Calculated properties

## Cs2SeBr4 [No. 139]
r2SCAN+rVV10 results
electric field gradient (EFG) Vzz at bromine nuclei: 39.2 ×10²¹ V/m²
ηQ(Br): 0.01
absolute value of the nuclear quadrupole coupling constant of bromine: 292 MHz
frequency of the uppermost Br NQR line: 146 MHz

## molybdenum disilicide [No. 62]
DFT-r2SCAN results
electric field gradient (EFG) Vzz at molybdenum nuclei: -7.27 ×10²¹ V/m²
ηQ(Mo): 0.32
absolute value of the nuclear quadrupole coupling constant of molybdenum: 3.87 MHz
frequency of the uppermost Mo NQR line: 1.14 MHz

## Zr8ZnC4 [No. 87]
DFT-r2SCAN results
electric field gradient (EFG) Vzz at zinc nuclei: 1.26 ×10²¹ V/m²
ηQ(Zn): 0.00
absolute value of the nuclear quadrupole coupling constant of zinc: 3.71 MHz
frequency of the uppermost Zn NQR line: 1.11 MHz
electric field gradient (EFG) Vzz at carbon nuclei: 0.52 ×10²¹ V/m²
ηQ(C): 0.03

## MoRhPt [No. 44]
DFT-r2SCAN results
electric field gradient (EFG) Vzz at molybdenum nuclei: -2.88 ×10²¹ V/m²
absolute value of the nuclear quadrupole coupling constant of molybdenum: 1.53 MHz
frequency of the uppermost Mo NQR line: 0.457 MHz
electric field gradient (EFG) Vzz at rhodium nuclei: 3.54 ×10²¹ V/m²
ηQ(Rh): 0.84

## TiNb3(PO4)6 [No. 1]
r2SCAN+U results
electric field gradient (EFG) Vzz at titanium nuclei: 7.93 ×10²¹ V/m²
ηQ(Ti): 0.14
absolute value of the nuclear quadrupole coupling constant of titanium: 47.4 MHz
frequency of the uppermost Ti NQR line: 10.1 MHz

## Li6Mn2O7 [No. 2]
r2SCAN+U results
electric field gradient (EFG) Vzz at manganese nuclei: 3.30 ×10²¹ V/m²
ηQ(Mn): 0.58
absolute value of the nuclear quadrupole coupling constant of manganese: 26.3 MHz
frequency of the uppermost Mn NQR line: 7.46 MHz